Computed values

Formula; Symmetry; Functional; Remark; Total spin moment [μB per formula unit]
hexagonal SrIn2As2; P6_3/mmc; HSE06+D3; -; 0.00
tetragonal MnNbO4; I4_1md; r2SCAN+U; -; 4.00
cubic ScAu2In; Fm-3m; r2SCAN+rVV10; -; 0.00
monoclinic ScFePt2; C2/m; r2SCAN; another spin order may be lower; 2.82
Fe2RuO5; P-3c1; r2SCAN+U; -; 0.00
VRh2Ga; I4/mmm; PBEsol; -; 0.24
nickelphosphide (trinickel phosphide); -; vdW-DF2; -; 0.00
Ra2MgPaO6; Fm-3m; r2SCAN; -; 1.0
RbLiCl2; P4/nmm; r2SCAN+rVV10; -; 0.00
TiWMoCo5; Amm2; r2SCAN; another spin order may be lower; 2.85
rhombohedral C5HB2N2; R-3m; r2SCAN+rVV10; -; 0.00
trigonal CaMg2As2; P-3m1; HSE06; -; 0.00
triclinic GdBi17Te17Se18S; P1; r2SCAN+rVV10; the magnetic order is undecided; 7.00
orthorhombic NaLi5O3; Imm2; r2SCAN; -; 0.00
MnBi2; I4/mcm; r2SCAN; -; 0.00
orthorhombic VSnS4; Cmmm; PW91; another spin order may be lower; 1.07
V2Mo3Si3; Fmm2; r2SCAN+rVV10; -; 0.00
orthorhombic Au2GeSeS2; Cmc2_1; r2SCAN+rVV10; -; 0.00
orthorhombic Sr5Ru3; Pmmm; r2SCAN; -; 0.00
monoclinic palladium diarsenide (PdAs2); C2/c; HSEsol; -; 0.00
rhombohedral MgLa2FeS6; R-3; PBEsol+SOC; another spin order may be lower; 1.82
monoclinic C18H19Br2FeN6O3S2; Cc; LDA+U; another spin order may be lower; 5.00
tetragonal Re2NiP; I-4; r2SCAN; -; 0.00
BaCu2O2; I41/amd; r2SCAN; -; 0.00